DFT results

Within r²SCAN+U, V₄MnZnK₄O₁₄ (C2/m, No. 12) (remark: the magnetic order is undecided) is found to have a total spin moment of 5.00 μB/formula unit.

kosmochlor (CrNaSi₂O₆) was studied in r²SCAN, where its total spin moment equals 3.0 μB/formula unit.

Mn₃Sr₂O₅ (C2/m, No. 12) was studied in r²SCAN, where its total spin moment equals 0.00 μB/formula unit.

Within r²SCAN+U, V₄CaO₈ (Cm, No. 8) is found to have a total spin moment of 0.00 μB/formula unit.

CuIrNd₂ (P2₁/m, No. 11) was studied in r²SCAN (remark: 4f moments left out), where its total spin moment equals 0.00 μB/formula unit.

Within SCAN, CuMoVTa (F4̄3m, No. 216) (remark: another spin order may be lower) is found to have a total spin moment of 1.00 μB/formula unit.

Within r²SCAN, dirubidium pentafluoroaluminate (Pnma, No. 62) is found to have a total spin moment of 0.00 μB/formula unit.

Rb2FeP2O7 (P-421m) was studied in PBE+U, where its total spin moment equals 0.00 μB/formula unit.